DFT results

Crystal, Space group, Method, Harmonic phonon heat capacity at 298 K calculated with a machine-learned potential [J/(mol K)]
Nd2O2(O2), "C2/m, #12", "a learned potential, harmonic, at constant volume, without any electrons' part, on a structure that the potential relaxed and DFT didn't", 122.4